Computed values

Within HSE06, BaBi2Mg2 [P-3m1] is found to have a frequency of the highest optical mode at Γ calculated with the HSE06 hybrid functional, neglecting LO–TO splitting of 229 cm-1, an absolute Raman efficiency of the dominant line above 50 cm⁻¹ at the HSE06 level of 1840.4 10⁻⁹ per cm and steradian, a total Raman dS/dΩ (HSE06, non-LO modes with ω > 50 cm⁻¹) of 4568.8 10⁻⁹ per cm and steradian and a HSE06 area fraction of the strongest peak in the Raman spectrum of 40 %.
CrO6Sc3 [R-3] was studied in HSE06, where its frequency of the highest optical mode at Γ calculated with the HSE06 hybrid functional, neglecting LO–TO splitting equals 709 cm-1, its HSE06 integrated intensity of the strongest infrared band equals 1667 km/mol per formula unit, its total IR intensity per unit volume (HSE06) equals 85.33 km/mol per Å³, its relative contribution of the most intense peak to the total infrared intensity at the HSE06 level equals 17 % and its frequency ω of the mode with the highest IR intensity at the HSE06 level equals 409 cm-1.